Calculated properties

InAlSb2 [R3m] was studied in PW91, where its unit cell volume (hexagonal axes) equals 393.5 Å³ and its number of formula units Z equals 3.

Within SevenNet-l3i5 (machine-learned potential), WZ indium monophosphide is found to have a unit cell volume of 105.8 Å³, a number of atoms in the cell of 4 and a volume per atom of 26.46 Å³.

KSO4 [P-1] was studied in vdW-DF-cx, where its unit cell volume (Z = 2) equals 172.7 Å³.

Y2RhNiAl [Imm2, no. 44] was studied in DFT-PBEsol, where its unit cell volume (10 atoms) equals 188.9 Å³.

Mg7S2Se3Te2 [R3m, no. 160] was studied in vdW-DF-cx, where its unit cell volume (hexagonal axes) equals 1143 Å³ and its number of formula units Z equals 3.

Within DFT-r2SCAN, Hf2GeSiTe2 [Pccm, no. 49] is found to have a unit cell volume of 280.4 Å³, a number of formula units Z of 2 and a volume per atom of 23.37 Å³.

Ag6Al [R-3, no. 148] was studied in DFT-r2SCAN, where its unit cell volume (hexagonal axes, Z = 3) equals 355.7 Å³.

B4N2PSb [Cm, no. 8] was studied in rev-vdW-DF2, where its unit cell volume (16 atoms) equals 183.1 Å³ and its volume per atom equals 11.45 Å³.

HgCdSSe [Pmm2] was studied in DFT-PBEsol, where its unit cell volume equals 106.8 Å³ and its number of formula units Z equals 1.

HgZn2STe2 [I-4m2, no. 119] was studied in DFT-r2SCAN, where its unit cell volume equals 328.4 Å³ and its number of formula units Z equals 2.

Si3BN5 [P3, no. 143] was studied in DFT-r2SCAN, where its unit cell volume equals 274.9 Å³ and its number of atoms in the cell equals 27.

Pt12CuAu5 [P31m, no. 157] was studied in DFT-r2SCAN, where its unit cell volume (18 atoms) equals 282.2 Å³.

Within AM05, InNi2Sn [P4/mmm, no. 123] is found to have a unit cell volume of 60.63 Å³, a number of formula units Z of 1 and a volume per atom of 15.16 Å³.

Within PET-OMat-S (machine-learned potential), ordered Mg0.25Cd0.75Se [P3m1, no. 156] is found to have a unit cell volume (8 atoms) of 233.2 Å³.

Within DFT-PBEsol, MgHg3S4 [R3m, no. 160] is found to have a unit cell volume (hexagonal axes) of 593.8 Å³ and a number of formula units Z of 3.

Within PBE+D3(BJ), TaSbI [P-6m2] is found to have a unit cell volume of 303.6 Å³ and a number of atoms in the cell of 12.

Within DFT-r2SCAN, CaThV2O8 [I-4m2, no. 119] is found to have a unit cell volume of 340.3 Å³, a number of atoms in the cell of 24 and a volume per atom of 14.18 Å³.

rock-salt thallium monochloride was studied in DFT-PBE, where its unit cell volume (8 atoms) equals 280.1 Å³.

GeO2 [Ibam] was studied in r2SCAN+D3(BJ), where its unit cell volume (Z = 12) equals 515.5 Å³ and its volume per atom equals 14.32 Å³.

Within DFT-PBEsol, SnCd5Se5Te [P3m1, no. 156] is found to have a unit cell volume (12 atoms) of 283.8 Å³ and a volume per atom of 23.65 Å³.

Al6As4O15 [P-1] was studied in HSEsol, where its unit cell volume equals 316.5 Å³, its number of atoms in the cell equals 25 and its volume per atom equals 12.66 Å³.

Within DFT-r2SCAN, Cu2Al2O5 [P2/c] is found to have a unit cell volume (Z = 2) of 196.6 Å³ and a volume per atom of 10.92 Å³.

Within DFT-r2SCAN, CoCrO4 (cobaltous chromate) [I41md, no. 109] is found to have a unit cell volume (24 atoms) of 214.3 Å³ and a volume per atom of 8.930 Å³.

Within HSE06+D3, CO2 [Pnma] (remark: doubtful: two programs disagree under rVV10) is found to have a unit cell volume (12 atoms) of 183.8 Å³.

ordered ZnTe0.75Se0.25 [I4mm, no. 107] was studied in rVV10, where its unit cell volume (16 atoms) equals 432.7 Å³.

Ba2IrPdIn4 [Amm2] was studied in DFT-r2SCAN, where its unit cell volume equals 428.4 Å³, its number of atoms in the cell equals 16 and its volume per atom equals 26.77 Å³.

Within SOGGA11, ordered AlSb0.25P0.75 [P-43m, no. 215] is found to have a unit cell volume of 179.2 Å³, a number of atoms in the cell of 8 and a volume per atom of 22.40 Å³.

Zr3In2Si [P4/mmm, no. 123] was studied in PET-OMat-S (machine-learned potential), where its unit cell volume (6 atoms) equals 124.5 Å³.

Within DFT-r2SCAN, ScSe (scandium monoselenide) [P63/mmc, no. 194] is found to have a unit cell volume (4 atoms) of 82.60 Å³.

La2LuAlS6 [R3, no. 146] was studied in MACE-MPA-0 (machine-learned potential), where its unit cell volume (hexagonal axes, 30 atoms) equals 702.2 Å³.

wurtzite Si0.5Ge0.5 was studied in PET-OMAD-S (machine-learned potential), where its unit cell volume (4 atoms) equals 84.77 Å³.

Within DFT-PBEsol, Ga3AlAs2Sb2 [P3m1] is found to have a unit cell volume of 204.7 Å³ and a number of formula units Z of 1.